formula & symmetry & system & functional & remark & result & experiment \\
\hline
Sr3As2 (strontium arsenide) & Pnma & - & r²SCAN+rVV10 & - & vibrational free energy (50 K) 20 meV/atom; vibrational free energy (100 K) 14 meV/atom; vibrational free energy (200 K) -12 meV/atom; vibrational free energy (298 K) -49 meV/atom; vibrational free energy (600 K) -210 meV/atom; vibrational free energy (1000 K) -482 meV/atom & - \\
BiAlPAs & R3m & - & hybrid DFT (HSE06) & - & density of states within about 0.2 eV of the Fermi level 0.234 states/eV per atom & - \\
Cu2Te3 & R-3m & - & HSEsol & - & density of states within about 0.2 eV of the Fermi level 0.474 states/eV per atom & - \\
Mg2Rh5BeB2 & P4/mbm & - & DFT (r2SCAN) & - & field gradient Vzz (Mg) -0.68 ×10²¹ V/m²; field gradient's asymmetry (Mg) 0.02; quadrupole coupling size (Mg) 3.26 MHz; highest NQR line (Mg) 0.979 MHz; field gradient Vzz (Be) 0.04 ×10²¹ V/m²; field gradient's asymmetry (Be) 0.00 & - \\
Sr2PdIn2Sn4 & I4/mmm & - & DFT (r2SCAN) & - & colour CIELAB (L*) 85; colour CIELAB (a*) -2; colour CIELAB (b*) 2; colour CIELAB (C*) 2 & - \\
Ca3ZnO & Pm-3m & - & HISS & - & volume 22.6 Å³ per atom & - \\
CuScHfS4 & Imma & - & r²SCAN with spin–orbit coupling & The undoped crystal's own electrons and holes change the coefficient by 10 μV/K or more up to 10¹⁸ per cm³ at 300 K, up to 10¹⁹ at 600 K and up to 10²⁰ at 900 K, and the second set's often at heavier doping and lower temperature too. Those values, of which some even have their sign reversed, hang on the gap, and on giving electrons and holes the same relaxation time. r2SCAN usually makes a gap too narrow. HSE06 gives these bands a gap of 0.89 eV & undoped conductivity over relaxation time (300 K) 0.034 ×10¹⁸ per Ω m s; undoped conductivity over relaxation time (600 K) 0.56 ×10¹⁸ per Ω m s; undoped conductivity over relaxation time (900 K) 1.8 ×10¹⁸ per Ω m s & - \\
SnRuIrO6 & P42nm & - & DFT (r2SCAN) & - & site moments (Ru) 0.95 μB; site moments (Ir) -0.31 μB & - \\
SmRh3B & Pm-3m & - & PBEsol+SOC & - & density of states within about 0.4 eV of the Fermi level 1.872 states/eV per atom; largest spin moment on one atom 5.116 μB; largest orbital moment on one atom, in size 2.169 μB & - \\
VMo & Fd-3m & - & DFT (r2SCAN) & - & lattice constant a 6.128 Å; density 8.480 g/cm³; mean distance to the nearest neighbour 2.653 Å & - \\
In2O3 & - & Cl migration by the interstitial mechanism, bixbyite, charge +1 & RPA+ on r²SCAN's orbitals & this method missed its lab check & migration barrier (in all three dimensions) 1.54 eV & - \\
tetragonal calcium titanate perovskite & - & -0.75% axial strain in the [001] direction & hybrid DFT (HSE06) & - & calculated band gap 3.81 eV & unstrained CaTiO3 (Pnma): band gap = 3.6 eV (approximate) \\
Ba4SiTe2 & I-42d & - & DFT (r2SCAN) & - & formation energy -1.38 eV per atom & - \\
Mn2Hf3MoN3 & Cmme & - & DFT (r2SCAN) & - & volume 12.7 Å³ per atom & - \\
Y2Mn17C3 & R3 & - & DFT (r2SCAN) & - & mean Bader basin volume (Y) 14.8 Å³; mean Bader basin volume (Mn) 14.0 Å³; mean Bader basin volume (C) 12.2 Å³ & - \\
BaRhIrO6 & P312 & 600 K & DFT (r2SCAN) & - & median free path (heat carriers) 5.1 nm; median speed (heat carriers) 2.3 km/s; median lifetime (heat carriers) 2.5 ps & - \\
AgPdAsO6 & P-31c & - & DFT (r2SCAN) & - & mean Bader charge (Ag) 1.29 e; mean Bader charge (Pd) 1.59 e; mean Bader charge (As) 2.83 e; mean Bader charge (O) -0.95 e & - \\
PtN2 & Pa-3 & (001) surface, 12.0 Å film & DFT (PBEsol) & - & calculated band gap 0.00 eV & - \\
ordered In0.2Al0.8Sb (100) & Imm2 & - & the study of adsorption in HSE06 (starting from r²SCAN+rVV10's structures) & - & adsorption energy of H by HSE06 0.54 eV & - \\
LaY2As3 & P-3m1 & - & r²SCAN+rVV10 & - & shear modulus 52.3 GPa; Young's modulus 129 GPa; Poisson ratio 0.23; density 5.75 g/cm³; hydrostatic bulk modulus 79.0 GPa; universal anisotropy index 0.62 & - \\
Ca2NiN2 & I4/mmm & neutral Ca vacancy, Ca-rich & DFT (r2SCAN) & - & unrelaxed formation energy 6.73 eV; change of net moment 0.0 μB & - \\
PbGe(PO4)2 & C2/m & - & r²SCAN shifted to the HSE06 gap & - & refractive index at 589 nm (at 16° from a) 1.78; refractive index at 589 nm (along b) 1.78; refractive index at 589 nm (at 11° from c) 1.83 & - \\
SrNiZnAl2 & I4mm & - & PET-OMat-S (machine-learned potential) & - & volume 19.5 Å³ per atom & - \\
scheelite-type potassium pertechnetate & - & K self-interstitial (K_i) & r²SCAN with HSE06 band edges & further charges may be stable & transition level above valence band (+1/0) 3.05 eV; transition level below conduction band (+1/0) 1.72 eV & - \\